According to r2SCAN meta-GGA, Sr2Ir2Ge2B (C2/m, No. 12) has a nearest neighbours (Ir–B) of 1.93 Å, a nearest neighbours (Ir–Ge) of 2.46 Å and a nearest neighbours (Sr–B) of 2.90 Å.
According to PET-OMAD-S (machine-learned potential), Au3Ag2 (I4/mmm, No. 139) has a volume of 16.8 Å³/atom.
According to r2SCAN+rVV10, MgNi2Bi4 (Cmcm) has a mean interband ε2 from 800 to 2500 nm of 32.
At the vdW-DF3-opt1 level, BeCd3Se4 (I-42m, No. 121) shows a volume of 25.1 Å³/atom.
At the r2SCAN meta-GGA level, Tl2AlH5 (P4/mmm, No. 123) shows a formation energy of 0.15 eV/atom.
At the r2SCAN+U level, MgTi3V5O16 (P1, No. 1) shows a net magnetic moment of 0.28 μB/atom.
At the r2SCAN+U and PBEsol+U level, LaVOS2 (C2/m, No. 12) shows a static dielectric constant of 19.9.
At the HSE06 + SOC level, free holes in Ba3InB9O18 (P63/m, No. 176) shows a Seebeck coefficient at 300 K (doping 1e+18 per cm³) of 701 μV/K, a Seebeck coefficient at 300 K (doping 1e+19 per cm³) of 502 μV/K, a Seebeck coefficient at 300 K (doping 1e+20 per cm³) of 304 μV/K and a Seebeck coefficient at 300 K (doping 1e+21 per cm³) of 109 μV/K.
At the DFT (PBEsol) level, the NbCuTe2 (010) surface (P21/m, No. 11) (5.7 Å film) shows a surface electron affinity of 4.35 eV.
According to r2SCAN meta-GGA, the Ca3BN3 (110) surface (P4/mmm, No. 123) (outermost layer Ca3BN3, subsurface Ca3BN3, from the bulk band edges) has a surface electron affinity of 1.68 eV.
At the DFT (PBEsol) level, Co2ZnGe2 (P-3m1, No. 164) shows a density of states within about 0.2 eV of the Fermi level of 0.667 states/eV per atom, a shear modulus (Hill average) of 66.09 GPa, a Young's modulus (Hill average) of 173.9 GPa, an elastic constant C11 of 231.6 GPa, an elastic constant C12 of 99.97 GPa and an elastic constant C13 of 106.6 GPa.
At the r2SCAN meta-GGA level, RhNb3S6 (P-1, No. 2) shows an interband ε2 (0.5 eV) of 42, an interband ε2 (0.75 eV) of 34, an interband ε2 (1 eV) of 26, an interband ε2 (1.25 eV) of 20, an interband ε2 (1.5 eV) of 18 and an interband ε2 (2 eV) of 12.
At the DFT (PBEsol) level, V2MoN3 (R32, No. 155) shows a volume of 8.9 Å³/atom.
At the r2SCAN meta-GGA level, Y3MgPd8 (R3m, No. 160) shows a field gradient Vzz (Mg) of -0.25 ×10²¹ V/m², a field gradient's asymmetry (Mg) of 0.00, a quadrupole coupling size (Mg) of 1.18 MHz and a highest NQR line (Mg) of 0.355 MHz.
According to r2SCAN+rVV10, La5RhSe4 (I4/mmm, No. 139) has an electrons per atom (filled shells, Se 4p) of 4.5 and a band centre from the Fermi level (filled shells, Se 4p) of -4.32 eV.
According to r2SCAN meta-GGA, the Cu2AlBS4 (100) surface (I-4, No. 82) (7.6 Å film) has a surface ionization energy of 5.69 eV.
At the r2SCAN meta-GGA level, Ti3Zn2Al (P4/mmm) shows a log moment slope with log volume of 1.11 and a hydrostatic bulk modulus of 115 GPa.
According to r2SCAN+D4, inverse spinel CuFe2O4 (Imma) has a lattice constant a of 5.796 Å, a lattice constant b of 5.725 Å and a lattice constant c of 8.859 Å.
At the r2SCAN meta-GGA level, Sr2Ir3PdSi4 (P-4m2, No. 115) shows a colour CIELAB (L*) of 80, a colour CIELAB (a*) of 6, a colour CIELAB (b*) of 9 and a colour CIELAB (C*) of 10.
According to r2SCAN meta-GGA, CaSc2Mg (P4mm) has a states at the Fermi level per eV per atom of its element (Ca 3d) of 0.66 and a states at the Fermi level per eV per atom of its element (Sc 3d) of 0.84.
According to r2SCAN meta-GGA, Mg2Ag2Au3 (C2/m, No. 12) (remark: metallic, and in good metals electrons carry most of the heat) has a bulk over shear modulus of 2.95, a longitudinal sound speed of 3.57 km/s, a transverse sound speed of 1.72 km/s, a mean sound speed of 1.94 km/s, a Debye temperature of 222 K and a minimum lattice thermal conductivity of 0.58 W/(m K).
According to r2SCAN meta-GGA, TaMnPt6 (P4/mmm, No. 123) has a shear modulus of 102 GPa and a Young's modulus of 270 GPa.
According to DD-RSH-CAM, calcite-type MgCO3 has a calculated band gap by DD-RSH-CAM of 10.13 eV.
According to r2SCAN+rVV10, Y6CrBi2 (P-62m, No. 189) has a quadrupole coupling size (Bi) of 0.410 MHz and a highest NQR line (Bi) of 0.068 MHz.